## AgCa [No. 62]
r2SCAN results
absorption of a small sphere in water (400 to 700 nm): 42 μm²/μm³
absorption of a small sphere in water (700 to 1350 nm): 4.9 μm²/μm³

## ZnNiTb [No. 189]
r2SCAN results
absorption of a small sphere in water (400 to 700 nm): 16 μm²/μm³
absorption of a small sphere in water (700 to 1350 nm): 5.3 μm²/μm³

## LaSrSeS [No. 160]
r2SCAN+rVV10 results
absorption of a small sphere in water (400 to 700 nm): 11 μm²/μm³
absorption of a small sphere in water (700 to 1350 nm): 30 μm²/μm³

## Ga2Ni4Y2Sr [No. 12]
r2SCAN results
absorption of a small sphere in water (400 to 700 nm): 20 μm²/μm³
absorption of a small sphere in water (700 to 1350 nm): 5.9 μm²/μm³

## Zn9CaSr2 [No. 166]
r2SCAN results
absorption of a small sphere in water (400 to 700 nm): 22 μm²/μm³
absorption of a small sphere in water (700 to 1350 nm): 2.7 μm²/μm³

## BiInPd [No. 63]
r2SCAN+rVV10 results
absorption of a small sphere in water (400 to 700 nm): 17 μm²/μm³
absorption of a small sphere in water (700 to 1350 nm): 4.2 μm²/μm³

## Zn4AuCa [No. 63]
r2SCAN results
absorption of a small sphere in water (400 to 700 nm): 17 μm²/μm³
absorption of a small sphere in water (700 to 1350 nm): 2.2 μm²/μm³

## Bi2InCa [No. 123]
r2SCAN+rVV10 results
absorption of a small sphere in water (400 to 700 nm): 16 μm²/μm³
absorption of a small sphere in water (700 to 1350 nm): 2.2 μm²/μm³

## GaMoHf [No. 74]
r2SCAN results
absorption of a small sphere in water (400 to 700 nm): 13 μm²/μm³
absorption of a small sphere in water (700 to 1350 nm): 4.4 μm²/μm³

## GaAuPt [No. 44]
r2SCAN results
absorption of a small sphere in water (400 to 700 nm): 18 μm²/μm³
absorption of a small sphere in water (700 to 1350 nm): 4.7 μm²/μm³

## Ga7AgLa2 [No. 99]
r2SCAN results
absorption of a small sphere in water (400 to 700 nm): 12 μm²/μm³
absorption of a small sphere in water (700 to 1350 nm): 3.9 μm²/μm³

## Rh4ScCa [No. 216]
r2SCAN results
absorption of a small sphere in water (400 to 700 nm): 12 μm²/μm³
absorption of a small sphere in water (700 to 1350 nm): 2.6 μm²/μm³

## IrRb2Br2Cl4 [No. 139]
r2SCAN+rVV10 results
absorption of a small sphere in water (400 to 700 nm): 1.3 μm²/μm³
absorption of a small sphere in water (700 to 1350 nm): 2.3 μm²/μm³

## Zn3Pt2Ni [No. 123]
r2SCAN results
absorption of a small sphere in water (400 to 700 nm): 21 μm²/μm³
absorption of a small sphere in water (700 to 1350 nm): 5.1 μm²/μm³

## RhTa [No. 123]
r2SCAN results
absorption of a small sphere in water (400 to 700 nm): 11 μm²/μm³
absorption of a small sphere in water (700 to 1350 nm): 6.3 μm²/μm³

## InCu3Mg2 [No. 194]
r2SCAN results
absorption of a small sphere in water (400 to 700 nm): 14 μm²/μm³
absorption of a small sphere in water (700 to 1350 nm): 3.5 μm²/μm³

## Y6Mg5Au [Cmmm]
r2SCAN results
absorption of a small sphere in water (400 to 700 nm): 22 μm²/μm³
absorption of a small sphere in water (700 to 1350 nm): 6.9 μm²/μm³

## Hf4RhCu [P4/mmm]
r2SCAN results
absorption of a small sphere in water (400 to 700 nm): 14 μm²/μm³
absorption of a small sphere in water (700 to 1350 nm): 5.6 μm²/μm³

## Eu4Sb2O [No. 139]
r2SCAN+rVV10 results
absorption of a small sphere in water (400 to 700 nm): 10 μm²/μm³
absorption of a small sphere in water (700 to 1350 nm): 7.0 μm²/μm³

## Cu5Sb2 [No. 72]
r2SCAN results
absorption of a small sphere in water (400 to 700 nm): 12 μm²/μm³
absorption of a small sphere in water (700 to 1350 nm): 5.3 μm²/μm³